DFT results

Q: What does r2SCAN+rVV10 give for tetragonal ScInS₃ in I4₁/amd, No. 141?
A: The magnetic moment per formula unit is 0.00 μB.

Q: What does r2SCAN+U give for orthorhombic yttrium orthoferrite?
A: The magnetic moment per formula unit is 0.00 μB.

Q: What does r2SCAN give for cubic Nb₇Sb₈Te₆ in Im3̄m, No. 229 (remark: the magnetic order is undecided)?
A: The magnetic moment per formula unit is 0.27 μB.

Q: What does HSE06 give for tetragonal CaZrV₂O₈ in I4̄m2, No. 119?
A: The magnetic moment per formula unit is 0.00 μB.

Task: estimate the r2SCAN result for perovskite gadolinium nickelate in Pnma, No. 62 (remark: the magnetic order is undecided).
Answer: magnetic moment per formula unit 8.0 μB

Q: What does r2SCAN+rVV10 give for YAs2O4Cl in Amm2?
A: The magnetic moment per formula unit is 0.00 μB.

Task: estimate the r2SCAN result for ZrTi2Fe2Rh3Sn3 in Imm2.
Answer: magnetic moment per formula unit 0.00 μB

Task: estimate the r2SCAN result for monoclinic Na₂MnRh₂Se₆ in C2/m, No. 12.
Answer: magnetic moment per formula unit 0.00 μB

Q: What does TASK give for rhombohedral CdNiC₂O₆ in R3̄, No. 148 (remark: another spin order may be lower)?
A: The magnetic moment per formula unit is 2.0 μB.

Q: What does r2SCAN give for cubic Li₂RhGa in F4̄3m, No. 216?
A: The magnetic moment per formula unit is 0.00 μB.

Task: estimate the optB88-vdW result for tetragonal Co₂Ni₄In₂BC in I4/mmm, No. 139 (remark: another spin order may be lower).
Answer: magnetic moment per formula unit 1.12 μB

Q: What does r2SCAN give for tetragonal GdCuAs₂ in P4/nmm, No. 129?
A: The magnetic moment per formula unit is 0.00 μB.